Computed values

DFT-HSE06 run on cubic CuF6RhTl2 (space group Fm-3m) finished: calculated minimum direct energy gap = 1.74 eV, calculated fundamental gap including spin–orbit effects = 1.42 eV, calculated direct gap E_g,dir with spin-orbit coupling included = 1.70 eV
DFT-r2SCAN run on (111) cubic Ga3Lu surface (space group Pm-3m) finished: surface energy = 0.9 J m⁻²